Computed values

With r²SCAN's bands fitted to HSE06's (with spin-orbit coupling), we obtain for rhombohedral AgCu3O2 in No. 166 (temperature: 600, bands: hse06, carriers: electrons, doping: 19) a HSE06+SOC band gap of the bands used of 1.82 eV. Calculations on tetragonal Bi2Sr4Te in No. 122 (temperature: 600, bands: hse06, carriers: electrons, doping: 19) with r²SCAN's bands fitted to HSE06's (with spin-orbit coupling) yield a HSE06+SOC band gap of the bands used of 0.97 eV. Calculations on MgCdO2 in R-3m with r²SCAN's bands fitted to HSE06's (with spin-orbit coupling) yield a HSE06+SOC band gap of the bands used of 2.93 eV. Calculations on monoclinic AsS2 in No. 4 with r²SCAN's bands fitted to HSE06's (with spin-orbit coupling) yield a HSE06+SOC band gap of the bands used of 2.05 eV. With r²SCAN's bands fitted to HSE06's (with spin-orbit coupling), we obtain for ZnH2 in P42/mnm (temperature: 300, bands: hse06, carriers: electrons, doping: 19) a HSE06+SOC band gap of the bands used of 2.18 eV. With r²SCAN's bands fitted to HSE06's (with spin-orbit coupling), we obtain for tetragonal Al2AuCuTe4 in No. 82 (temperature: 300, bands: hse06, carriers: electrons, doping: 19) a HSE06+SOC band gap of the bands used of 1.84 eV. Calculations on monoclinic In3S2 in No. 12 (temperature: 900, bands: hse06, carriers: holes, doping: 19) with r²SCAN's bands fitted to HSE06's (with spin-orbit coupling) yield a HSE06+SOC band gap of the bands used of 1.02 eV. With r²SCAN's bands fitted to HSE06's (with spin-orbit coupling), we obtain for rhombohedral GeO3Ti in No. 148 a HSE06+SOC band gap of the bands used of 1.93 eV. Calculations on orthorhombic BiInNaSb3 in No. 62 (temperature: 600, bands: hse06, carriers: electrons, doping: 19) with r²SCAN's bands fitted to HSE06's (with spin-orbit coupling) yield a HSE06+SOC band gap of the bands used of 0.39 eV. Calculations on tetragonal Cd2SeTe in No. 115 (temperature: 300, bands: hse06, carriers: electrons, doping: 19) with r²SCAN's bands fitted to HSE06's (with spin-orbit coupling) yield a HSE06+SOC band gap of the bands used of 1.11 eV. Calculations on monoclinic AuCuGa2Te4 in No. 7 (temperature: 900, bands: hse06, carriers: holes, doping: 19) with r²SCAN's bands fitted to HSE06's (with spin-orbit coupling) yield a HSE06+SOC band gap of the bands used of 0.71 eV. Calculations on tetragonal Ga2SiTe in No. 122 (temperature: 600, bands: hse06, carriers: holes, doping: 19) with r²SCAN's bands fitted to HSE06's (with spin-orbit coupling) yield a HSE06+SOC band gap of the bands used of 1.24 eV. With r²SCAN's bands fitted to HSE06's (with spin-orbit coupling), we obtain for monoclinic NaP2 in No. 12 a HSE06+SOC band gap of the bands used of 1.41 eV. Calculations on AgCu2AsS4 in I-42m with r²SCAN's bands fitted to HSE06's (with spin-orbit coupling) yield a HSE06+SOC band gap of the bands used of 1.46 eV. With r²SCAN's bands fitted to HSE06's (with spin-orbit coupling), we obtain for monoclinic CuP2 in No. 14 (temperature: 600, bands: hse06, carriers: holes, doping: 19) a HSE06+SOC band gap of the bands used of 1.52 eV. With r²SCAN's bands fitted to HSE06's (with spin-orbit coupling), we obtain for Ag2CuTaTe4 in P-42m (temperature: 600, bands: hse06, carriers: holes, doping: 19) a HSE06+SOC band gap of the bands used of 1.76 eV.